Calculated properties

Rb3LaAc2O6 in C2/m, #12
functional: r2SCAN shifted to the HSE06 gap
direct-transition absorption onset at α = 1 × 10⁴ cm⁻¹: 4.76 eV
calculated absorption onset relative to the band gap: 0.26 eV
direct-transition absorption onset at α = 10 × 10⁴ cm⁻¹: 5.27 eV
direct absorption coefficient at 589 nm: 0.00 per μm
ideal solar cell efficiency for a 0.5 μm thick absorber with direct absorption only: 0.0 %

KTlPb2Cl6 in R3, #146
functional: r2SCAN+rVV10 shifted to the HSE06 gap
direct-transition absorption onset at α = 1 × 10⁴ cm⁻¹: 4.21 eV
calculated absorption onset relative to the band gap: 0.08 eV
direct-transition absorption onset at α = 10 × 10⁴ cm⁻¹: 4.40 eV
direct absorption coefficient at 589 nm: 0.00 per μm
ideal solar cell efficiency for a 0.5 μm thick absorber with direct absorption only: 0.0 %

Lu2SeS2 in Immm
functional: r2SCAN+rVV10 shifted to the HSE06 gap
direct-transition absorption onset at α = 1 × 10⁴ cm⁻¹: 3.24 eV
calculated absorption onset relative to the band gap: 0.65 eV
direct-transition absorption onset at α = 10 × 10⁴ cm⁻¹: 3.61 eV
direct absorption coefficient at 589 nm: 0.00 per μm
ideal solar cell efficiency for a 0.5 μm thick absorber with direct absorption only: 2.0 %

PdO2 in P63mc, #186
functional: r2SCAN+rVV10 shifted to the HSE06 gap
direct-transition absorption onset at α = 1 × 10⁴ cm⁻¹: 2.95 eV
calculated absorption onset relative to the band gap: 0.36 eV
direct-transition absorption onset at α = 10 × 10⁴ cm⁻¹: 3.24 eV
direct absorption coefficient at 589 nm: 0.00 per μm
ideal solar cell efficiency for a 0.5 μm thick absorber with direct absorption only: 4.4 %

LiPbVO5 in C2/c, #15
functional: r2SCAN shifted to the HSE06 gap
direct-transition absorption onset at α = 1 × 10⁴ cm⁻¹: 3.37 eV
calculated absorption onset relative to the band gap: 0.48 eV
direct-transition absorption onset at α = 10 × 10⁴ cm⁻¹: 3.99 eV
direct absorption coefficient at 589 nm: 0.00 per μm
ideal solar cell efficiency for a 0.5 μm thick absorber with direct absorption only: 1.8 %

C10H7Br5O2 in Cc
functional: r2SCAN+rVV10 shifted to the HSE06 gap
direct-transition absorption onset at α = 1 × 10⁴ cm⁻¹: 4.40 eV
calculated absorption onset relative to the band gap: 0.22 eV
direct-transition absorption onset at α = 10 × 10⁴ cm⁻¹: 4.73 eV
direct absorption coefficient at 589 nm: 0.00 per μm
ideal solar cell efficiency for a 0.5 μm thick absorber with direct absorption only: 0.0 %

PmBN2 in R-3c, #167
functional: r2SCAN shifted to the HSE06 gap
remark: 4f levels left out
direct-transition absorption onset at α = 1 × 10⁴ cm⁻¹: 3.48 eV
calculated absorption onset relative to the band gap: 0.21 eV
direct-transition absorption onset at α = 10 × 10⁴ cm⁻¹: 4.27 eV
direct absorption coefficient at 589 nm: 0.00 per μm
ideal solar cell efficiency for a 0.5 μm thick absorber with direct absorption only: 1.4 %

CsKMn2Cl6 in C2/c, #15
functional: r2SCAN+U+rVV10 shifted to the HSE06 gap
direct-transition absorption onset at α = 1 × 10⁴ cm⁻¹: 5.69 eV
calculated absorption onset relative to the band gap: 0.09 eV
direct-transition absorption onset at α = 10 × 10⁴ cm⁻¹: 6.02 eV
direct absorption coefficient at 589 nm: 0.00 per μm
ideal solar cell efficiency for a 0.5 μm thick absorber with direct absorption only: 0.0 %

K2Np3TiO12 in R-3m
functional: r2SCAN shifted to the HSE06 gap
direct-transition absorption onset at α = 1 × 10⁴ cm⁻¹: 4.03 eV
calculated absorption onset relative to the band gap: 0.66 eV
direct-transition absorption onset at α = 10 × 10⁴ cm⁻¹: 4.20 eV
direct absorption coefficient at 589 nm: 0.00 per μm
ideal solar cell efficiency for a 0.5 μm thick absorber with direct absorption only: 0.3 %

SrPb3F8 in I4/mmm, #139
functional: r2SCAN shifted to the HSE06 gap
direct-transition absorption onset at α = 1 × 10⁴ cm⁻¹: 6.23 eV
calculated absorption onset relative to the band gap: 0.26 eV
direct-transition absorption onset at α = 10 × 10⁴ cm⁻¹: 6.38 eV
direct absorption coefficient at 589 nm: 0.00 per μm
ideal solar cell efficiency for a 0.5 μm thick absorber with direct absorption only: 0.0 %

K5YbMo4O16 in C2/c, #15
functional: r2SCAN shifted to the HSE06 gap
direct-transition absorption onset at α = 1 × 10⁴ cm⁻¹: 4.97 eV
calculated absorption onset relative to the band gap: 0.30 eV
direct-transition absorption onset at α = 10 × 10⁴ cm⁻¹: 8.34 eV
direct absorption coefficient at 589 nm: 0.00 per μm
ideal solar cell efficiency for a 0.5 μm thick absorber with direct absorption only: 0.0 %

RbK2IF8 in I-4m2, #119
functional: r2SCAN shifted to the HSE06 gap + SOC
direct-transition absorption onset at α = 1 × 10⁴ cm⁻¹: 5.07 eV
calculated absorption onset relative to the band gap: 0.11 eV
direct-transition absorption onset at α = 10 × 10⁴ cm⁻¹: 5.07 eV
direct absorption coefficient at 589 nm: 0.00 per μm
ideal solar cell efficiency for a 0.5 μm thick absorber with direct absorption only: 0.0 %

Pb3ZrF10 in Cmcm, #63
functional: r2SCAN shifted to the HSE06 gap + SOC
direct-transition absorption onset at α = 1 × 10⁴ cm⁻¹: 5.83 eV
calculated absorption onset relative to the band gap: 0.09 eV
direct-transition absorption onset at α = 10 × 10⁴ cm⁻¹: 6.00 eV
direct absorption coefficient at 589 nm: 0.00 per μm
ideal solar cell efficiency for a 0.5 μm thick absorber with direct absorption only: 0.0 %

FrK3H4 in I4/mmm, #139
functional: r2SCAN+rVV10 shifted to the HSE06 gap
direct-transition absorption onset at α = 1 × 10⁴ cm⁻¹: 3.46 eV
calculated absorption onset relative to the band gap: 0.16 eV
direct-transition absorption onset at α = 10 × 10⁴ cm⁻¹: 4.11 eV
direct absorption coefficient at 589 nm: 0.00 per μm
ideal solar cell efficiency for a 0.5 μm thick absorber with direct absorption only: 1.5 %

ZnIn2SnCl6 in P1, #1
functional: r2SCAN+rVV10 shifted to the HSE06 gap
direct-transition absorption onset at α = 1 × 10⁴ cm⁻¹: 3.18 eV
calculated absorption onset relative to the band gap: 0.10 eV
direct-transition absorption onset at α = 10 × 10⁴ cm⁻¹: 3.27 eV
direct absorption coefficient at 589 nm: 0.00 per μm
ideal solar cell efficiency for a 0.5 μm thick absorber with direct absorption only: 2.8 %

Tl3Zn2F7 in I4/mmm
functional: r2SCAN shifted to the HSE06 gap
direct-transition absorption onset at α = 1 × 10⁴ cm⁻¹: 4.84 eV
calculated absorption onset relative to the band gap: 0.02 eV
direct-transition absorption onset at α = 10 × 10⁴ cm⁻¹: 5.00 eV
direct absorption coefficient at 589 nm: 0.00 per μm
ideal solar cell efficiency for a 0.5 μm thick absorber with direct absorption only: 0.0 %

Na2PmHoS4 in P2/m, #10
functional: r2SCAN shifted to the HSE06 gap
remark: 4f levels left out
direct-transition absorption onset at α = 1 × 10⁴ cm⁻¹: 3.78 eV
calculated absorption onset relative to the band gap: 0.66 eV
direct-transition absorption onset at α = 10 × 10⁴ cm⁻¹: 3.90 eV
direct absorption coefficient at 589 nm: 0.00 per μm
ideal solar cell efficiency for a 0.5 μm thick absorber with direct absorption only: 0.7 %

CuAs2F8 in C2/m, #12
functional: r2SCAN+rVV10 shifted to the HSE06 gap
direct-transition absorption onset at α = 1 × 10⁴ cm⁻¹: 4.54 eV
calculated absorption onset relative to the band gap: 0.21 eV
direct-transition absorption onset at α = 10 × 10⁴ cm⁻¹: 4.58 eV
direct absorption coefficient at 589 nm: 0.00 per μm
ideal solar cell efficiency for a 0.5 μm thick absorber with direct absorption only: 0.0 %

CsPt(HF2)F4 in C2, #5
functional: r2SCAN shifted to the HSE06 gap
direct-transition absorption onset at α = 1 × 10⁴ cm⁻¹: 4.60 eV
calculated absorption onset relative to the band gap: 0.10 eV
direct-transition absorption onset at α = 10 × 10⁴ cm⁻¹: 6.87 eV
direct absorption coefficient at 589 nm: 0.00 per μm
ideal solar cell efficiency for a 0.5 μm thick absorber with direct absorption only: 0.0 %

Rb2GeW3O12 in C2, #5
functional: r2SCAN shifted to the HSE06 gap
direct-transition absorption onset at α = 1 × 10⁴ cm⁻¹: 4.42 eV
calculated absorption onset relative to the band gap: 0.20 eV
direct-transition absorption onset at α = 10 × 10⁴ cm⁻¹: 4.95 eV
direct absorption coefficient at 589 nm: 0.00 per μm
ideal solar cell efficiency for a 0.5 μm thick absorber with direct absorption only: 0.0 %

Cs2CdGeS4 in Fddd
functional: r2SCAN+rVV10 shifted to the HSE06 gap
direct-transition absorption onset at α = 1 × 10⁴ cm⁻¹: 3.89 eV
calculated absorption onset relative to the band gap: 0.24 eV
direct-transition absorption onset at α = 10 × 10⁴ cm⁻¹: 4.26 eV
direct absorption coefficient at 589 nm: 0.00 per μm
ideal solar cell efficiency for a 0.5 μm thick absorber with direct absorption only: 0.1 %

Tl3Mn2GeCl9 in P-3m1
functional: r2SCAN+U+rVV10 shifted to the HSE06 gap
direct-transition absorption onset at α = 1 × 10⁴ cm⁻¹: 4.04 eV
calculated absorption onset relative to the band gap: 0.33 eV
direct-transition absorption onset at α = 10 × 10⁴ cm⁻¹: 4.10 eV
direct absorption coefficient at 589 nm: 0.00 per μm
ideal solar cell efficiency for a 0.5 μm thick absorber with direct absorption only: 0.0 %

CsHf2Br9 in P2/c, #13
functional: r2SCAN+rVV10 shifted to the HSE06 gap
direct-transition absorption onset at α = 1 × 10⁴ cm⁻¹: 4.30 eV
calculated absorption onset relative to the band gap: 0.18 eV
direct-transition absorption onset at α = 10 × 10⁴ cm⁻¹: 4.46 eV
direct absorption coefficient at 589 nm: 0.00 per μm
ideal solar cell efficiency for a 0.5 μm thick absorber with direct absorption only: 0.0 %

Cs2K3TlBr6 in C2/m
functional: r2SCAN+rVV10 shifted to the HSE06 gap
direct-transition absorption onset at α = 1 × 10⁴ cm⁻¹: 4.84 eV
calculated absorption onset relative to the band gap: 0.08 eV
direct-transition absorption onset at α = 10 × 10⁴ cm⁻¹: 5.23 eV
direct absorption coefficient at 589 nm: 0.00 per μm
ideal solar cell efficiency for a 0.5 μm thick absorber with direct absorption only: 0.0 %

ScOI in C2/m, #12
functional: r2SCAN+rVV10 shifted to the HSE06 gap
direct-transition absorption onset at α = 1 × 10⁴ cm⁻¹: 3.92 eV
calculated absorption onset relative to the band gap: 0.83 eV
direct-transition absorption onset at α = 10 × 10⁴ cm⁻¹: 4.42 eV
direct absorption coefficient at 589 nm: 0.00 per μm
ideal solar cell efficiency for a 0.5 μm thick absorber with direct absorption only: 0.3 %

brownmillerite-type Ca2Al2O5
functional: r2SCAN shifted to the HSE06 gap
direct-transition absorption onset at α = 1 × 10⁴ cm⁻¹: 6.03 eV
calculated absorption onset relative to the band gap: 0.73 eV
direct-transition absorption onset at α = 10 × 10⁴ cm⁻¹: 7.09 eV
direct absorption coefficient at 589 nm: 0.00 per μm
ideal solar cell efficiency for a 0.5 μm thick absorber with direct absorption only: 0.0 %

Na3CrCl6 in P-31c
functional: r2SCAN+U shifted to the HSE06 gap
direct-transition absorption onset at α = 1 × 10⁴ cm⁻¹: 4.41 eV
calculated absorption onset relative to the band gap: 0.05 eV
direct-transition absorption onset at α = 10 × 10⁴ cm⁻¹: 4.68 eV
direct absorption coefficient at 589 nm: 0.00 per μm
ideal solar cell efficiency for a 0.5 μm thick absorber with direct absorption only: 0.0 %

K2B2S5 in Pnma, #62
functional: r2SCAN+rVV10 shifted to the HSE06 gap
direct-transition absorption onset at α = 1 × 10⁴ cm⁻¹: 3.93 eV
calculated absorption onset relative to the band gap: 0.05 eV
direct-transition absorption onset at α = 10 × 10⁴ cm⁻¹: 4.21 eV
direct absorption coefficient at 589 nm: 0.00 per μm
ideal solar cell efficiency for a 0.5 μm thick absorber with direct absorption only: 0.1 %

Fr5BrF4 in C2/m, #12
functional: r2SCAN+rVV10 shifted to the HSE06 gap
direct-transition absorption onset at α = 1 × 10⁴ cm⁻¹: 5.47 eV
calculated absorption onset relative to the band gap: 0.38 eV
direct-transition absorption onset at α = 10 × 10⁴ cm⁻¹: 6.60 eV
direct absorption coefficient at 589 nm: 0.00 per μm
ideal solar cell efficiency for a 0.5 μm thick absorber with direct absorption only: 0.0 %

RbLiLa2S4 in Cmcm, #63
functional: r2SCAN+rVV10 shifted to the HSE06 gap
direct-transition absorption onset at α = 1 × 10⁴ cm⁻¹: 3.31 eV
calculated absorption onset relative to the band gap: 0.48 eV
direct-transition absorption onset at α = 10 × 10⁴ cm⁻¹: 3.57 eV
direct absorption coefficient at 589 nm: 0.00 per μm
ideal solar cell efficiency for a 0.5 μm thick absorber with direct absorption only: 2.2 %

Na(C2H5O2N)(NO3) in Cc, #9
functional: r2SCAN shifted to the HSE06 gap
direct-transition absorption onset at α = 1 × 10⁴ cm⁻¹: 6.00 eV
calculated absorption onset relative to the band gap: 0.62 eV
direct-transition absorption onset at α = 10 × 10⁴ cm⁻¹: 6.93 eV
direct absorption coefficient at 589 nm: 0.00 per μm
ideal solar cell efficiency for a 0.5 μm thick absorber with direct absorption only: 0.0 %

C12H9Cl3INO in P-1, #2
functional: r2SCAN+rVV10 shifted to the HSE06 gap
direct-transition absorption onset at α = 1 × 10⁴ cm⁻¹: 4.21 eV
calculated absorption onset relative to the band gap: 0.06 eV
direct-transition absorption onset at α = 10 × 10⁴ cm⁻¹: 4.57 eV
direct absorption coefficient at 589 nm: 0.00 per μm
ideal solar cell efficiency for a 0.5 μm thick absorber with direct absorption only: 0.0 %